Calculated properties

1. AlGaIn2P3As (space group Cm, #8), in the unit cell of In2GaAlP3Sb: r2SCAN mean distance to the nearest neighbour 2.491 Å, mean distance from the As site to its 4 nearest neighbours 2.575 Å
2. Al5Mg12Ba2 (space group R-3m, #166), neutral vacant Al site, under aluminum-rich conditions, 9d position at fractional coordinates 0.5, 0, 0.5: r2SCAN unrelaxed formation energy 0.88 eV